Computed values

rhombohedral Ca<sub>3</sub>InPd<sub>8</sub> (R3m, no. 160)
functional: r2SCAN
energy above hull: 37 meV/atom
cohesive energy: 4.10 eV/atom
states at Fermi level: 0.42 per eV per atom
unenhanced Sommerfeld coefficient: 11.8 mJ/(mol K²)
density: 8.16 g/cm³